compound & space group & system & functional & remark & result \\
\hline
rutile FeF₂ & - & at 300 K & r²SCAN+U & - & grain-interior phonon thermal conductivity parallel to a at 100 nm grain size 6.2 W/(m·K); lattice thermal conductivity along the b axis within a single 100 nm grain 6.2 W/(m·K); intragrain lattice thermal conductivity along c for a grain size of 100 nm 8.9 W/(m·K) \\
3C-SiC & F4̄3m & Sc at the Si position (Sc_Si) & HSE06 & further charges may be stable & emission linewidth at 300 K for electron capture by the 0 charge state 0.49 eV \\
Pr₃RuGe₂ (praseodymium ruthenium germanide) & Pnma & - & r²SCAN+rVV10 & - & volume 25.4 Å³ per atom \\
SrZnAsI & R3̄m & - & HSE06+D3 & - & frequency of the lowest Γ-point optical mode (negative values denote imaginary frequencies) 29.54 cm^-1 \\
La₂EuSi₂ (lanthanum europium silicide) & P4/mbm & - & r2SCAN & - & mean atoms-in-molecules (AIM) charge on La 1.17 e; mean atoms-in-molecules (AIM) charge on Eu 0.79 e; mean atoms-in-molecules (AIM) charge on Si -1.56 e \\
SrO₂ (strontium oxide) & C2/c & - & r2SCAN & - & principal component of the electric field gradient at the strontium site -1.76 ×10²¹ V/m²; Sr-site field-gradient asymmetry parameter 0.59; absolute value of eQV_zz/h at the strontium nucleus 13.0 MHz; frequency of the uppermost Sr NQR line 2.10 MHz; principal component of the electric field gradient at the oxygen site 29.6 ×10²¹ V/m²; O-site field-gradient asymmetry parameter 0.07 \\
Na2PaNpTe4 & P2/m & - & r²SCAN+rVV10 & - & N_6d(EF) of Pa in states/(eV·Pa atom) 0.39; N_5f(EF) of Pa in states/(eV·Pa atom) 1.09; N_6d(EF) of Np in states/(eV·Np atom) 0.39; N_5f(EF) of Np in states/(eV·Np atom) 0.16; N_5s(EF) of Te in states/(eV·Te atom) 0.003; N_5p(EF) of Te in states/(eV·Te atom) 0.040 \\
CuVO₃ (copper vanadium oxide) & Im3̄ & +1.6% biaxial strain in the (111) plane, other dimensions held & r2SCAN & - & electronic DOS in a window of about ±0.4 eV centered on the Fermi energy 0.538 states/eV per atom; E_strain 7.558 meV/atom; average in-plane stress (σxx + σyy)/2 (tensile > 0) 8.282 GPa \\
Sr-Au-Zn compound Sr₂AuZn₃ & Fmmm & - & r2SCAN & - & stiffness matrix element C44 14.2 GPa; stiffness matrix element C55 18.2 GPa; stiffness matrix element C66 17.4 GPa \\
ZnP₂ (zinc phosphide) & Pna2₁ & - & r2SCAN & - & max. Γ phonon freq. (computed cell) 474.2 cm^-1 \\
Y-Co-Al compound YCo₄Al₈ & I4/mmm & - & r2SCAN & - & total magnetic moment per atom 0.00 Bohr magnetons per atom \\
C₁₆H₁₂N₂O₈ & P1̄ & H monovacancy (V_H), site 2i at 0.24 0.62 0.99 & r²SCAN+rVV10 with HSE06 band edges & - & number of unpaired electrons in the +1 charge state 0.00; number of unpaired electrons in the 0 charge state 1 \\
Cs₃PuF₇ (cesium plutonium fluoride) & Cm & - & r²SCAN shifted to the HSE06 gap & - & refractive index at 589 nm nearly normal to the bc plane 1.47; refractive index at 589 nm at 4° to the c axis 1.48; index of refraction along b at a wavelength of 589 nm 1.48 \\
Cs₂PuO₂F₄ & C2/m & - & r²SCAN+U & - & calculated energy band gap 2.37 eV \\
La-Rh-Cu compound LaRh₃Cu₂ & P6/mmm & - & r2SCAN & - & real part of the relative permittivity at 633 nm -11; imaginary dielectric function ε2(633 nm) 26 \\
CaCuF6 & R-3m & - & r2SCAN & - & reflectance at a wavelength of 450 nm 25 %; reflectance at a wavelength of 550 nm 22 %; reflectance at a wavelength of 633 nm 15 %; reflectance at a wavelength of 650 nm 15 % \\
Li-Y-In compound Li₃YIn₄ & R32 & - & r²SCAN+rVV10 & - & ρ 5.36 g cm⁻³; signed distance to the hull of all other phases (positive above) 44 meV/atom; cohesive energy per atom 2.89 eV atom⁻¹; electronic density of states at the Fermi level N(EF) 0.36 per eV per atom \\
MgPt₃O₆ (magnesium platinum oxide) & Cmmm & N at the O position (N_O), site 8p at 0.21 0.37 0, in equilibrium with the phases into which the crystal would decompose & r²SCAN with HSE06 band edges & - & ΔEf(q = 0) with the Fermi energy at the VBM 2.36 eV; ΔEf(q = -1) with the Fermi energy at the VBM 2.76 eV \\
K3MnH5 & I4/mcm & - & r2SCAN & - & u_rms,∥c(K, 298 K) 0.162 Å; u_rms of K perpendicular to c at 298 K 0.166 Å; u_rms,∥c(Mn, 298 K) 0.122 Å; u_rms of Mn perpendicular to c at 298 K 0.147 Å; u_rms,∥c(H, 298 K) 0.245 Å; u_rms of H perpendicular to c at 298 K 0.259 Å \\
SrSnGeO₅ & C2/c & free carriers (electrons) & r²SCAN + SOC & - & max. power factor/τ (T = 300 K) 2.4 ×10¹⁰ W/(m K² s); max. power factor/τ (T = 600 K) 6.8 ×10¹⁰ W/(m K² s); max. power factor/τ (T = 900 K) 12 ×10¹⁰ W/(m K² s) \\
SrZrO₃ (strontium zirconium oxide) & Pnma & - & dielectric-dependent hybrid r²SCAN & - & electronic band gap calculated with SOC 6.33 eV \\
NiIrSbO₆ & P4₂nm & - & r²SCAN+U & - & total magnetic moment per atom 0.00 Bohr magnetons per atom \\
Zr-Ta compound Zr₃Ta₄ & I4/mmm & - & r2SCAN & - & maximum ρλ over the transport axes 19.0 ×10⁻¹⁶ Ω m² \\
Sr₃Mn₂GaO₉ (strontium manganese gallium oxide) & P3̄m1 & - & r²SCAN+U & - & hyperbolic spectral bandwidth Δ(ħω) 0.00 eV; mean imaginary dielectric constant ε₂ due to interband transitions at wavelengths of 800 to 2500 nm 1.1 \\
V-Al compound V₃Al & P4/mmm & - & LDA & - & volume 13.2 Å³ per atom \\
ilmenite-type MnSnO₃ & - & - & r²SCAN+U & - & ρ 6.08 g cm⁻³; signed distance to the hull of all other phases (positive above) 1 meV/atom \\
2H-MoSe₂ & - & antisite Se on the Mo sublattice (Se_Mo), in the growth that favours it most & r²SCAN+rVV10 with HSE06 band edges & further charges may be stable & ΔEf(q = +2) with the Fermi energy at the VBM 3.37 eV; ΔEf(q = 0) with the Fermi energy at the VBM 2.98 eV; ΔEf(q = -1) with the Fermi energy at the VBM 3.73 eV; ΔEf(q = -2) with the Fermi energy at the VBM 5.08 eV \\
SnSi₅C₆ & Pmm2 & - & EV93 & - & calculated smallest direct gap 1.155 eV \\
AgRhS2 & P3m1 & - & r²SCAN shifted to the HSE06 gap & - & calculated absorption onset energy minus bandgap 0.28 eV; absorption threshold for vertical transitions at α = 10 μm⁻¹ 1.93 eV; 589 nm absorption coefficient due to k-conserving transitions 25 per μm; photovoltaic efficiency limit of a 0.5 μm film from direct optical transitions 21.4 % \\
KAuF₄ (potassium gold fluoride) & I4/mcm & free carriers (electrons) & HSE06 + SOC & - & S (600 K, doping 1e+18 cm⁻³) -797 μV K⁻¹; S (600 K, doping 1e+19 cm⁻³) -598 μV K⁻¹; S (600 K, doping 1e+20 cm⁻³) -400 μV K⁻¹; S (600 K, doping 1e+21 cm⁻³) -203 μV K⁻¹ \\
Ba5Ru2O10 & C2221 & - & r2SCAN & - & total magnetic moment per atom 0.00 Bohr magnetons per atom \\
Cs₅CrCl₈ (cesium chromium chloride) & Cmmm & - & r²SCAN+U+rVV10 & - & spontaneous magnetization 0.058 T \\